1. Ti2NbC in C2/m: r²SCAN mass density 5.83 g/cc, energy relative to competing phases 80 meV per atom, cohesive energy (E_coh) 6.34 eV per atom, N(EF) 0.82 per eV per atom
2. trigonal LiPdAlF6 in P-31c, #163: r²SCAN hull distance 0.0 meV per atom, cohesive energy (E_coh) 4.52 eV per atom, mass density 4.32 g/cc
3. orthorhombic Sc2PdZn3 in Fmmm, #69: r²SCAN Sc 3d orbital occupancy per atom 2.0, normalized first moment of the occupied Sc 3d projected density of states about EF -1.78 eV, Pd 4d orbital occupancy per atom 9.4, normalized first moment of the occupied Pd 4d projected density of states about EF -3.26 eV, Zn 3d orbital occupancy per atom 9.9, normalized first moment of the occupied Zn 3d projected density of states about EF -7.28 eV
4. tetragonal SrCuTeF in P4/nmm, #129, F vacancy: r2SCAN with HSE06 band edges emission FWHM at room temperature for electron capture in charge state +1 0.40 eV
5. trigonal BaBi2O6 in P-31m, #162, (2-1-12) slab: r²SCAN (remark: may be polar) E_surf 0.9 J m⁻²
6. tetragonal Ge13C in I-4m2, #119, +1% equibiaxial strain in (001): PBEsol softest optical mode frequency at q = 0 (negative if unstable) 47.96 cm^-1
7. Ba3MgO in Pm-3m: r²SCAN mass density 4.28 g/cc, cohesive energy (E_coh) 3.26 eV per atom, N(EF) 0.44 per eV per atom
8. trigonal ErYCu2O4 in P-3m1, #164: r²SCAN O 2p orbital occupancy per atom 5.0, O 2p-band center vs. VBM (occupied states) -3.72 eV
9. hexagonal CaAgSb in P6_3mc, #186: r2SCAN+rVV10 bulk elastic modulus 58 GPa
10. Y3SnC in Pm-3m: r²SCAN bulk elastic modulus 87 GPa
11. orthorhombic Gd2GaSbO7 in Imma, #74: r²SCAN average electron effective mass 0.39 m₀
12. orthorhombic SrYCuTe2Se in Cmcm, #63: r2SCAN+rVV10 cv at 298 K 0.253 J g⁻¹ K⁻¹
13. orthorhombic LaAgAu2 in Pmmn, #59: r²SCAN main component Vzz of the EFG tensor at La -0.69 ×10²¹ V/m², asymmetry parameter η of the La EFG tensor 0.64, modulus of the lanthanum nuclear quadrupole coupling e²Qq/h 3.46 MHz, highest NQR transition frequency for La 0.709 MHz, main component Vzz of the EFG tensor at Ag 4.82 ×10²¹ V/m², asymmetry parameter η of the Ag EFG tensor 0.99
14. orthorhombic SrZn2AsN in Cmcm, #63: r²SCAN average volume per atom 18 Å³ per atom
15. triclinic AuInSe2 in P-1, #2: r2SCAN+rVV10 elastic stiffness C44 10.8 GPa, elastic stiffness C55 2.4 GPa, elastic stiffness C66 14.1 GPa, elastic stiffness C14 -3.4 GPa, elastic stiffness C15 -0.6 GPa, elastic stiffness C16 -2.5 GPa
16. monoclinic Cs2TcCl4F2 in C2/m, #12: r2SCAN+rVV10 Tc–F nearest-neighbor distance 1.94 Å, Tc–Cl nearest-neighbor distance 2.37 Å, Cs–F nearest-neighbor distance 2.98 Å
17. Y5Mo2C7 in Cmmm: r²SCAN perceptual lightness L* 71, a* -2, CIELAB b* 2, chroma C* 3
18. trigonal SrLaAg2As2 in P-3m1, #164: PET-MAD-S 1.6 (machine-learned potential) bulk elastic modulus 58 GPa
19. orthorhombic Ti6Fe5Ir in Immm, #71: r²SCAN net magnetization 0.1 μB per atom
20. amorphous Zn14.1Ga12.8In9.9Al6O57.2: r2SCAN+rVV10 (remark: a learned potential made the glass) average Al Born effective charge Z* 2.73 e, average Ga Born effective charge Z* 2.83 e, average In Born effective charge Z* 3.17 e, average O Born effective charge Z* -2.00 e, average Zn Born effective charge Z* 2.12 e
21. half-Heusler ThPtSn: HSE06+SOC intrinsic S at 600 K -13 μV/K, intrinsic S at 900 K -15 μV/K
22. orthorhombic Pd6In5Ga in Cmmm, #65: r²SCAN ε2^inter(0.5 eV) 62, ε2^inter(0.75 eV) 38, ε2^inter(1 eV) 15, ε2^inter(1.25 eV) 8.1, ε2^inter(1.5 eV) 6.8, ε2^inter(2 eV) 7.3
23. tetragonal SrPb4Te5 in I4/mmm, #139: AMSET (on HSE06's bands) μn (photodiode) 455.8 cm²/Vs, hole mobility in the photodiode 149.7 cm²/Vs
24. monoclinic nitrogen in C2/c, #15, at 4 GPa: HSE06+D3 average volume per atom 15 Å³ per atom